DFT results

Task: estimate the r²SCAN result for tetragonal NbMn₂Ni₉ (space group P4/mmm).
Answer: shear modulus 99.8 GPa, Young's modulus E 256 GPa, lateral contraction ratio ν 0.29, density ρ 8.78 g/cm3, bulk modulus (K) 199 GPa and Ranganathan–Ostoja-Starzewski anisotropy index 0.75

Task: estimate the r²SCAN result for orthorhombic LaIrGa (space group Pnma).
Answer: shear modulus 20.5 GPa, Young's modulus E 57.8 GPa, lateral contraction ratio ν 0.41, density ρ 10.6 g/cm3, bulk modulus (K) 109 GPa and Ranganathan–Ostoja-Starzewski anisotropy index 2.6